* Ti6NiCd2 (space group I4/mmm): DFT-r2SCAN cell volume V 306.2 Å³, number of formula units Z 2
* NaLaHf2O6 (space group P4/mmm): DFT-PBE cell volume V 140.0 Å³, number of atoms in the cell 10
* Ti3Mo2WB6 (space group C2): HISS cell volume V (24 atoms) 240.4 Å³, volume per atom 10.02 Å³
* SnW2O8 (space group Cmmm): PW91 cell volume V (Z = 2) 267.0 Å³
* body-centered cubic Sr: DFT-PBEsol cell volume V (2 atoms) 102.2 Å³
* NbTi3Si4 (space group Pmmm): PET-MAD-S 1.6 (machine-learned potential) cell volume V (Z = 1) 118.4 Å³
* FeBi2SnO6 (space group Cm): DFT-PBE (remark: not the ground state) cell volume V 300.9 Å³, number of atoms in the cell 20
* CsRbKH3 (space group P2_1/m): r2SCAN+rVV10 cell volume V 319.0 Å³, number of atoms in the cell 12